1. YbIn2Se4 in #66, for T = 300 K: r2SCAN+rVV10 lattice thermal conductivity within one 100 nm grain (a) 0.94 W/(m K), lattice thermal conductivity within one 100 nm grain (b) 0.62 W/(m K), lattice thermal conductivity within one 100 nm grain (c) 0.56 W/(m K)